## Mg7Si8O22(O2) (C2/m, #12)
r²SCAN results
electron m* at 29° relative to the a–b plane normal: 8.0 m₀
electron effective mass at 3° from [10−1]: 22 m₀

## Ta2Si3C5 (P3m1, #156), -1.5% uniaxial strain along [0001]
SevenNet-l3i5 (machine-learned potential) results
softest optical mode frequency at q = 0 (negative if unstable): 49.64 cm-1

## KNiIrCl6 (P312, #149)
r2SCAN+U+rVV10 results
formation energy: -1.14 eV per atom

## LaZrSn (P4/nmm, #129)
r²SCAN results
average interband dielectric loss factor ε″ over the 800–2500 nm band: 18

## NaCa3SbO6 (R-3c, #167)
r²SCAN results
magnitude of the Ca quadrupole coupling constant: 2.24 MHz
highest ν_NQR(Ca): 0.438 MHz
zz component of the Sb electric-field-gradient tensor in its principal axis system: 0.32 ×10²¹ V/m²
asymmetry parameter of the electric field gradient at Sb: 0.00
magnitude of the Sb quadrupole coupling constant: 4.19 MHz
highest ν_NQR(Sb): 1.26 MHz

## Sr4PdPt3 (Pmm2, #25)
r²SCAN results
average QTAIM charge of Sr: 1.34 e
average QTAIM charge of Pd: -1.13 e
average QTAIM charge of Pt: -1.41 e

## Y3Ni2AuIn3 (P-62m, #189)
r²SCAN results
ρλ along the worst axis: 31.1 ×10⁻¹⁶ Ω m²

## FrK2Ag3As2 (R-3m, #166)
r2SCAN+rVV10 results
m_h* (ab plane): 0.48 m₀
c-axis hole mass m_h,c: 1.1 m₀